Computed values

Task: estimate the r2SCAN with HSE06 band edges result for CdSiAsP (I2_12_12_1).
Answer: p-type doping limit above the VBM -0.16 eV and n-type doping limit (E_CBM − EF) 0.13 eV

Task: estimate the r2SCAN+rVV10 with HSE06 band edges result for Ba6Te3SeS2 (C2/m).
Answer: p-type doping limit above the VBM -0.29 eV and n-type doping limit (E_CBM − EF) -1.37 eV

Task: estimate the r2SCAN with HSE06 band edges result for PtP2O6 (Pmna) (remark: only lower bounds).
Answer: p-type doping limit above the VBM -1.01 eV

Q: What does r2SCAN with HSE06 band edges give for PtGeSe (Pca2_1)?
A: The p-type doping limit above the VBM is -0.41 eV and the n-type doping limit (E_CBM − EF) is -0.87 eV.

Task: estimate the r2SCAN with HSE06 band edges result for quartz-type BAsO4 (remark: only lower bounds).
Answer: p-type doping limit above the VBM 1.66 eV

Task: estimate the r2SCAN+rVV10 with HSE06 band edges result for AgCuInGaTe4 (I-4) (remark: only lower bounds).
Answer: p-type doping limit above the VBM -0.24 eV and n-type doping limit (E_CBM − EF) 0.53 eV

Q: What does r2SCAN with HSE06 band edges give for stannite Cu2ZnSiS4?
A: The p-type doping limit above the VBM is 0.19 eV and the n-type doping limit (E_CBM − EF) is 1.39 eV.

Task: estimate the r2SCAN+rVV10 with HSE06 band edges result for GaAlSb2 (R3m).
Answer: p-type doping limit above the VBM -0.70 eV and n-type doping limit (E_CBM − EF) -0.25 eV

Q: What does r2SCAN with HSE06 band edges give for Li3NbO4 (I-43m) (remark: only lower bounds)?
A: The p-type doping limit above the VBM is 1.36 eV and the n-type doping limit (E_CBM − EF) is 0.14 eV.